Calculated properties

Experimentally, NiAl3 (orthorhombic, Pnma) has a formation enthalpy of -150.6 kJ/mol (298 K).
Q: What does DFT (r2SCAN) give for tetragonal NiAl₃ (P4₂/n, no. 86)?
A: The formation energy per atom is -0.4 eV per atom.

Q: What does DFT (r2SCAN) give for orthorhombic Mg₅Pd₆Al (Immm, no. 71)?
A: The formation energy per atom is -0.8 eV per atom.

Q: What does DFT (r2SCAN) give for cubic K₂LiRhH₆ (Fm3̄m, no. 225)?
A: The formation energy per atom is -0.4 eV per atom.

Task: estimate the DFT (LDA) result for TiVMo2N2 (Amm2) (remark: doubtful: it includes the strain energy of another functional's geometry).
Answer: formation energy per atom -1.0 eV per atom

Q: What does DFT (r2SCAN) give for CsBiSe3 (P1) (no spin)?
A: The formation energy per atom is -0.6 eV per atom.

Q: What does DFT (r2SCAN) give for monoclinic Cd₂Hg₃S₂Se₃ (Cm, no. 8)?
A: The formation energy per atom is -0.4 eV per atom.

Task: estimate the rVV10 result for monoclinic Ta₂NbW₂Mo₄ (C2/m, no. 12) (remark: doubtful: it includes the strain energy of another functional's geometry).
Answer: formation energy per atom -0.1 eV per atom

Q: What does r2SCANh give for Y2CS (R-3m)?
A: The formation energy per atom is -1.6 eV per atom.

Q: What does TM give for Ba2Au3Ge (Pmm2)?
A: The formation energy per atom is -0.6 eV per atom.

Task: estimate the DFT (PBEsol) result for Pb4SSe2Te (R3m).
Answer: formation energy per atom -0.5 eV per atom

Q: What does DFT (PBEsol) give for orthorhombic La₂Pd₃ (Immm, no. 71)?
A: The formation energy per atom is -0.8 eV per atom.

Task: estimate the r2SCAN+rVV10 result for RbNaHfS3 (C2/c).
Answer: formation energy per atom -1.7 eV per atom

Task: estimate the MACE-MPA-0 (machine-learned potential) result for monoclinic CsRbAgAs (P2₁/m, no. 11).
Answer: formation energy per atom -0.4 eV per atom

Task: estimate the r2SCAN+U result for rhombohedral ZnNi₃O₇ (R3̄, no. 148).
Answer: formation energy per atom -0.9 eV per atom

Q: What does DFT (PBEsol) give for rhombohedral YGaO₃ (R32, no. 155)?
A: The formation energy per atom is -2.6 eV per atom.

Q: What does DFT (PBEsol) give for monoclinic Fe₂Pt₃Ni (C2/m, no. 12)?
A: The formation energy per atom is -0.2 eV per atom.

Q: What does DFT (r2SCAN) give for tetragonal Mg₄SnB₂ (I4/mmm, no. 139)?
A: The formation energy per atom is 0.2 eV per atom.

Task: estimate the DFT (r2SCAN) result for cubic Eu₂FeH₆ (Fm3̄m, no. 225).
Answer: formation energy per atom -0.6 eV per atom

Q: What does r2SCAN-L give for BeZrIrAl (P-42m) (remark: doubtful: it includes the strain energy of another functional's geometry)?
A: The formation energy per atom is -0.5 eV per atom.

Task: estimate the DFT (r2SCAN) result for orthorhombic AgScSnS₃ (Pnma, no. 62).
Answer: formation energy per atom -1.1 eV per atom

Task: estimate the r2SCAN+rVV10 result for orthorhombic HoO(NO₃) (Pcca, no. 54).
Answer: formation energy per atom -1.9 eV per atom

Q: What does DFT (r2SCAN) give for Nb6VSn (Cmmm)?
A: The formation energy per atom is -0.1 eV per atom.

Task: estimate the DFT (r2SCAN) result for monoclinic Zr₄ON₄ (C2/m, no. 12).
Answer: formation energy per atom -2.0 eV per atom

Q: What does r2SCAN+U give for monoclinic MgFeInO₄ (P2/m, no. 10)?
A: The formation energy per atom is -2.2 eV per atom.